First-principles data

Task: estimate the r2SCAN+U result for LiCo2P3O10 in P21/m.
Answer: mean Li Bader volume 3.5 Å^3, mean Co Bader volume 9.4 Å^3, mean P Bader volume 2.8 Å^3 and mean O Bader volume 14.3 Å^3